Simulation summary

PBEsol, with the gap widened to HSE06's gives Cd2SiS4 [I-42m] an electronic dielectric constant with a scissor shift to the HSE06 band gap of 4.7 and a total (electronic + ionic) dielectric constant with the gap shifted to that of HSE06 of 8.5.
r²SCAN predicts that Ta5Mn4Pd [P4/mmm] has a Ta 5d electron count per atom (filled states) of 4.0, a normalized first moment of the occupied Ta 5d projected density of states about EF of -2.90 eV, a Mn 3d electron count per atom (filled states) of 6.0, a normalized first moment of the occupied Mn 3d projected density of states about EF of -2.05 eV, a Pd 4d electron count per atom (filled states) of 9.2 and a normalized first moment of the occupied Pd 4d projected density of states about EF of -3.90 eV.
HSE06+D3 predicts that winstanleyite (titanium tellurite) has a net spin moment of 0.0 Bohr magnetons per atom.
PET-OMAD-S (machine-learned potential) gives tantalum monoarsenide [Fm-3m] a Hill shear modulus of 38.45 GPa, a Young's modulus (Voigt–Reuss–Hill average) of 107.0 GPa, a C11 of 332.6 GPa, a C12 of 80.67 GPa, a C44 of 12.25 GPa and a Voigt-Reuss-Hill Poisson ratio ν_VRH of 0.392.
r²SCAN gives Ba3Au [R-3m] a density of electronic states g(E) within roughly 0.2 eV on either side of the Fermi level of 1.021 states/eV per atom and an average electron speed at the Fermi level of 2.761 10⁵ m/s.
HSE06 gives Na2MnGeF6 [R3] a maximum absolute local magnetic moment on Mn (atomic-sphere integration) of 4.27 μ_B.
r2SCAN+rVV10 predicts that KCaInCl6 [P-31c] has a splitting of the top two valence bands of 0.00 eV.
r2SCAN+rVV10 predicts that Na3BaSr2Sb3 [Amm2] has a main component Vzz of the EFG tensor at Ba of 9.23 ×10²¹ V/m², an asymmetry parameter of the electric field gradient at Ba of 0.15, an abs(CQ) for Ba of 52.6 MHz, a highest-frequency Ba NQR line of 26.4 MHz, a main component Vzz of the EFG tensor at Sr of 4.69 ×10²¹ V/m² and an asymmetry parameter of the electric field gradient at Sr of 0.05.
r²SCAN predicts that Zn2Sn [Cmcm] has a G-modulus of 22.6 GPa, a Young's modulus of 61.0 GPa, a Poisson ratio of 0.35, a ρ_calc of 7.39 g/cm^3, a bulk modulus under hydrostatic loading of 66.7 GPa and a universal anisotropy of 1.8.
rVV10 predicts that a two-dimensional (2D) nanosheet of Ta2Mo3S10 [Cm] (2 layers) has an electron work function of 6.0 eV.
r2SCAN+rVV10 gives Rb2CeAcTe4 [P2/m] an avg. Bader vol. (Rb) of 30.4 Å³, an avg. Bader vol. (Ce) of 23.5 Å³, an avg. Bader vol. (Ac) of 27.6 Å³ and an avg. Bader vol. (Te) of 54.8 Å³.
PBEsol gives Ru2AlSi [Fm-3m] (+1% uniaxial strain along [110]) a lowest q = 0 optical phonon frequency ν_opt (minus sign if imaginary) of 185.9 cm⁻¹.